formula  case  method  remark  (+3/+2) CTL above the VBM [eV]  (+2/+1) CTL above the VBM [eV]  (+1/0) CTL above the VBM [eV]  (0/−1) CTL above the VBM [eV]  (+3/+1) CTL above the VBM [eV]
O-Si-Ca-Mg glass (20 at.% Si, 10 at.% Ca and 10 at.% Mg, balance O)  chromium at the magnesium position, mean over sites  r2SCAN  the same calculation in HSE06 failed its lab check; a learned potential made the glass  -0.68  0.34  2.31  4.26  -0.17